Calculated properties

With r2SCAN, we obtain for CuRh<sub>2</sub>Mg in No. 123 a magnetic moment of 0.89 μB/formula unit.
With r2SCAN+rVV10, we obtain for Ga<sub>2</sub>Cs<sub>3</sub>Sb<sub>3</sub> in No. 189 a magnetic moment of 0.00 μB/formula unit.